Computed values

Crystal & Symmetry & Functional & Average linear thermal expansion coefficient at 300 K [10⁻⁶/K] & Mean Gruneisen parameter ⟨γ⟩ (300 K) & Molar heat capacity at constant pressure and 300 K [J/(mol K)] & Entropy at 298.15 K [J/(mol K)] & measured \\
\hline
NiRh$_{3}$Si$_{8}$ & Pm$\bar{3}$m, no. 221 & PET-OMAD-S (machine-learned potential) & 9.655 & 1.862 & 264.5 & 279.7 & - \\
AlC$_{2}$Sc$_{6}$Sn & Fm$\bar{3}$m, no. 225 & PET-OMAD-S (machine-learned potential) & 7.494 & 1.140 & 215.5 & 240.9 & - \\
B2 RhSc & Pm$\bar{3}$m, no. 221 & PBEsol & 8.712 & 1.691 & 47.26 & 62.08 & - \\
BiIn$_{2}$Sb & P$\bar{4}$m2, no. 115 & PBEsol & 4.634 & 0.486 & 97.44 & 190.80 & - \\
strontium (Sr) & Im$\bar{3}$m, no. 229 & LDA & 24.34 & 1.163 & 26.07 & 53.51 & Sr (Fm-3m): linear thermal expansion coefficient = 23 10⁻⁶/K, Grüneisen parameter = 1, standard entropy = 54.4 J/(mol K) (298 K); Sr (fcc, Fm-3m): heat capacity = 25.1 J/(mol K) \\
AlGa$_{3}$Ru$_{4}$ & Im$\bar{3}$m, no. 229 & PBEsol & 9.621 & 2.224 & 193.36 & 243.52 & - \\
tetragonal PdO & P42/mmc & PET-OMAD-S (machine-learned potential) & 5.493 & 0.982 & 38.88 & 41.78 & linear thermal expansion coefficient = 7.7 10⁻⁶/K (tetragonal, along c, 293 to 1023 K), heat capacity = 7.53 cal/(mol K) (298 K), standard entropy = 39.33 J/(mol K) (298 K) \\
rock salt baria (BaO) & Fm$\bar{3}$m, no. 225 & PET-OMAD-S (machine-learned potential) & 17.89 & 2.072 & 48.72 & 74.96 & linear thermal expansion coefficient = 12.8 10⁻⁶/K, Grüneisen parameter = 1.598 (rock salt, 296 K), heat capacity = 47.3 J/(mol K) (298.15 K), standard entropy = 70.42 J/(mol K) (298 K) \\